DFT results

GaRh₂YCa in Imm2 by r2SCAN → yttrium 4d occupation number per atom 1.9, Y 4d-band center vs. EF (occupied states) -2.24 eV, rhodium 4d occupation number per atom 8.6, Rh 4d-band center vs. EF (occupied states) -2.26 eV, gallium 4s occupation number per atom 1.3, Ga 4s-band center vs. EF (occupied states) -6.83 eV
AuCaSr₂ in P4mm by HISS → theoretical energy band gap 0.00 eV
Gd₅Si₃/AlN (0001) Schottky contact by r2SCAN → interface energy per unit area 1.53 J m⁻²
SnMn₂S₄ in Imma by r2SCAN → mean atomic volume 20.8 Å³/atom
ZnNi₃ in Cmmm by r2SCAN + spin-orbit coupling → magnetic anisotropy constant K 0.19 MJ/m³, anisotropy energy E_ani 0.018 meV per magnetic atom, magnetocrystalline anisotropy field μ₀H_A 1.3 T, magnetic hardness parameter κ 1.28, theoretical (BH)_max 30 kJ/m³, total spin magnetisation (μ₀M_spin) 0.39 T
pyrite PtP₂, (100) surface, terminated by P over Pt, from the bulk band edges by HSE06 → surface electron affinity 4.30 eV
GaPaCl5 in C2/c by r2SCAN+rVV10 → minimum Pa–Cl interatomic distance 2.59 Å, minimum Ga–Cl interatomic distance 2.90 Å
orthorhombic TiGdO₃, (100) surface, terminated by 2 O over Gd by r2SCAN → specific surface energy 1.33 J m⁻²
TaGaPtO₆ in P4₂nm by r2SCAN → Vzz at the Ga nucleus 1.96 ×10²¹ V/m², EFG asymmetry parameter η at the Ga site 0.65, Ga quadrupolar coupling magnitude 8.10 MHz, maximum gallium nuclear quadrupole resonance (NQR) frequency 4.33 MHz, Vzz at the Ta nucleus -14.4 ×10²¹ V/m², EFG asymmetry parameter η at the Ta site 0.71
La₃ONS₂ in C2/m, 600 K by r2SCAN → median speed of heat-carrying phonons along the lowest-κ direction 1.6 km s⁻¹, median lifetime of heat-carrying phonons along the direction of lowest thermal conductivity 10 ps
Zn5S4Te in I-4 by v2-sregTM → theoretical Eg^dir 2.014 eV
Pt₆Ni₃LaCa₂ in R3̄m by r2SCAN + spin-orbit coupling → total spin magnetisation (μ₀M_spin) 0.09 T
TaGaSrO₅ in C2/c, iron atom occupying a tantalum lattice site by r2SCAN with HSE06 band edges → (2-/3-) triple acceptor level above the valence band 4.87 eV
tetragonal RbAlF₄ (001) covered by orthorhombic antiperovskite Sr₃SiO (010) by r2SCAN+rVV10 → interfacial work of separation 0.60 J m⁻², minimum interfacial distance 2.50 Å, interface dipole Δ 3.40 eV
Ag₂YGeSe₄ in Cm by r2SCAN → theoretical energy band gap 0.00 eV
HoAsO₄ in I4₁/amd, interstitial hydrogen atom by DD-RSH-CAM (remark: 4f levels left out) → (+/-) transition level above the valence band 5.65 eV, (+/-) transition level below the conduction band 2.47 eV
Tl₃AsS₃ in R3m by r2SCAN+rVV10 → vibrational free energy at 50 K 20 meV per atom, vibrational free energy at 100 K 11 meV per atom, vibrational free energy at 200 K -22 meV per atom, vibrational free energy at 298 K -66 meV per atom, vibrational free energy at 600 K -244 meV per atom, vibrational free energy at 1000 K -539 meV per atom
AlSr₂SbO₅ in Pca2₁ by r2SCAN → enthalpy of formation -2.75 eV per atom
IrOsEuSi₂ in I4̄m2 by r2SCAN → lightness in the CIE L*a*b* color space 70, CIELAB red-green coordinate a* 0.00, CIE 1976 b* coordinate 2, C* value in CIELAB color space 2
Bi₄ScY₂Ca in P2/m by r2SCAN+rVV10 → unscreened plasma frequency 2.95 eV, square root of the mean-square Fermi velocity 5.59 ×10⁵ m/s, figure of merit ρ0λ 34.5 ×10⁻¹⁶ Ω m², lowest free-carrier plasma energy 2.73 eV, maximum plasma frequency 3.10 eV, ρλ product along the best axis 31.4 ×10⁻¹⁶ Ω m²
Co₆Ra₇O₁₉ in C2/m by r2SCAN (remark: the magnetic order is undecided) → total magnetic moment per atom 0.00 Bohr magnetons per atom
RhZrAs in F4̄3m, 300 K by r2SCAN → wavenumber below which modes carry 50% of the heat in a polycrystal with 100 nm grains 115 1/cm, wavenumber below which modes carry 90% of the heat in a polycrystal with 100 nm grains 177 1/cm
Zn₄Ir in I4/m by r2SCAN → density 10.96 g/cm^3, energy above the convex hull of competing phases 38 meV per atom, E_coh 2.81 eV per atom, DOS(EF) 0.31 per eV per atom
FeSi-type RuSi by r2SCAN → ⟨ε_static⟩ 49.6, average polar phonon energy 47 meV, mean phonon energy 34 meV
Cr₃In₂F₈ in P1̄, (011̄) surface, terminated by In (out of InF) over F, F, Cr, InF, F, Cr, F, F (out of InF) and Cr by r2SCAN+U+rVV10 → specific surface energy 0.24 J m⁻²
NpAl3 in Pm-3m, +4.5% uniaxial strain along [110] by SevenNet-0 (machine-learned potential) (remark: not the ground state; without LO-TO splitting) → highest Γ-point phonon frequency 228 1/cm
ZnIrLaGe₂ in I4̄m2 by r2SCAN → Vzz at the La nucleus -1.96 ×10²¹ V/m², EFG asymmetry parameter η at the La site 0.00, La quadrupolar coupling magnitude 9.74 MHz, maximum lanthanum nuclear quadrupole resonance (NQR) frequency 2.09 MHz, Vzz at the Zn nucleus 0.28 ×10²¹ V/m², EFG asymmetry parameter η at the Zn site 0.00
Cu₂SrO₃ in Cmmm, (110) surface, terminated by half a plane of Sr over O, from the bulk band edges by r2SCAN → surface IP 3.40 eV
ordered Mg₀.₈Cd₀.₂S in I4̄m2, magnesium-site vacancy, site 4e, (x, y, z) = (0, 0, 0.4), μ limit with the lowest defect E_form by r2SCAN with HSE06 band edges (remark: further charges may be stable) → charge-state -2 formation energy (EF at the VB maximum) 6.03 eV
In₄Y₃La₄ in Immm by r2SCAN → elastic constant C44 30.6 GPa, elastic constant C55 18.0 GPa, elastic constant C66 21.1 GPa
SrAl2(PO4)2F2 in P212121 by r2SCAN → root mean square displacement (RMSD) of P along the crystallographic a axis at 298 K 0.059 Å, rms displacement u_rms of P along [010] at T = 298 K 0.059 Å, rms vibrational amplitude of phosphorus in the c direction at 298 K 0.060 Å, root mean square displacement (RMSD) of O along the crystallographic a axis at 298 K 0.084 Å, rms displacement u_rms of O along [010] at T = 298 K 0.078 Å, rms vibrational amplitude of oxygen in the c direction at 298 K 0.079 Å
NiPd3Au4 in I4/mmm by r2SCAN → electronic DOS at the Fermi energy 0.56 per eV per atom